Calculated properties

* BaMg9Ag3 (C2/m): DFT (r2SCAN) L* 89, a* coordinate in CIELAB color space -1, color parameter b* 1, CIELAB chroma 1
* CdI2-type zirconium ditelluride: r²SCAN+rVV10 L* 66, a* coordinate in CIELAB color space 12, color parameter b* 16, CIELAB chroma 20
* Sc4Se3S (Cmmm): DFT (r2SCAN) L* 75, a* coordinate in CIELAB color space -3, color parameter b* 54, CIELAB chroma 54
* Ir1 Mg2 Si1 (P6_3/mmc, #194): DFT (r2SCAN) L* 75, a* coordinate in CIELAB color space 1, color parameter b* -2, CIELAB chroma 2
* In4 Pt1 Rh1 (P4/mmm, #123): DFT (r2SCAN) L* 78, a* coordinate in CIELAB color space 10, color parameter b* 12, CIELAB chroma 16
* Pd5 Sc4 Zn1 (P4/mmm, #123): DFT (r2SCAN) L* 74, a* coordinate in CIELAB color space -3, color parameter b* 18, CIELAB chroma 19
* O4 Rh1 Ru1 (Cmmm, #65): DFT (r2SCAN) L* 61, a* coordinate in CIELAB color space 13, color parameter b* -5, CIELAB chroma 14
* Mo2TeSeS2 (P3m1): r²SCAN+rVV10 L* 71, a* coordinate in CIELAB color space 0.00, color parameter b* -4, CIELAB chroma 4
* Fe9ZnSi2 (I4/mmm): DFT (r2SCAN) L* 80, a* coordinate in CIELAB color space -2, color parameter b* 4, CIELAB chroma 5
* Mg1 Rh1 Y1 (P-62m, #189): DFT (r2SCAN) L* 79, a* coordinate in CIELAB color space -1, color parameter b* -1, CIELAB chroma 2
* B1 Cu1 Ir2 (Cmcm, #63): DFT (r2SCAN) L* 77, a* coordinate in CIELAB color space 0.00, color parameter b* 0.00, CIELAB chroma 0.00
* B1 Ir1 Rh1 (P2_1/m, #11): DFT (r2SCAN) L* 82, a* coordinate in CIELAB color space -1, color parameter b* 8, CIELAB chroma 8
* Ga1 In2 Pd4 Y1 (R-3m, #166): DFT (r2SCAN) L* 74, a* coordinate in CIELAB color space -1, color parameter b* 4, CIELAB chroma 4
* B2 La1 Rh2 (I4/mmm, #139): DFT (r2SCAN) L* 72, a* coordinate in CIELAB color space 2, color parameter b* 1, CIELAB chroma 2
* Ca14 Mg1 Sr1 (P4/mmm, #123): DFT (r2SCAN) L* 91, a* coordinate in CIELAB color space -2, color parameter b* 7, CIELAB chroma 8
* Al1 Ga8 Pt6 (R-3, #148): DFT (r2SCAN) L* 74, a* coordinate in CIELAB color space 0.00, color parameter b* -4, CIELAB chroma 4